Calculations on PbZn2PI3 in Pm with HSE06 with spin-orbit coupling yield an overall share of the valence edge's spins on one axis in HSE06 of 94 % and a valley splitting of the valence edge in HSE06 of 0.000 meV.